First-principles data

Crystal & Space group & Method & Result \\
\hline
Au3Ag4Cu2Sn3 & P3m1 & r²SCAN & conventional cell volume (12 atoms) 223.1 Å³ \\
GeV₂Te₄ & I4̄m2 & GGA-PBEsol & cell volume (Z = 2) 349.1 Å³ \\
YWN₂ & Pnma & r²SCAN & unit-cell volume 191.5 Å³; number of atoms in the cell 16 \\
InPaO₄ & P2/c & r²SCAN & unit-cell volume (Z = 2) 154.2 Å³ \\
Sr₂CdGaBi₄ & I4̄m2 & PET-OMAD-S (machine-learned potential) & unit cell volume 464.8 Å³; number of formula units Z 2 \\
PdAsSe & Pca21 & r²SCAN & unit cell volume 231.8 Å³; number of atoms in the cell 12; volume per atom 19.32 Å³ \\
Nb₂CBi₂ & P3̄m1 & r²SCAN & volume of the conventional unit cell 106.2 Å³; number of formula units Z 1 \\
KLaSi4 & Pmmm & GGA-PBE & cell volume V (6 atoms) 158.3 Å³ \\
CsPrS₂ & R3̄m & MACE-MPA-0 (machine-learned potential) & cell volume V (hexagonal axes) 387.6 Å³; number of atoms in the cell 12 \\
WMo & Amm2 & GGA-PBE & unit cell volume 192.5 Å³; number of formula units Z 6 \\
NaV₅S₈ & Cm & r²SCAN & cell volume (28 atoms) 502.0 Å³ \\
monoclinic Cu₂SnS₃ & - & r²SCAN & unit cell volume 479.3 Å³; number of atoms in the cell 24 \\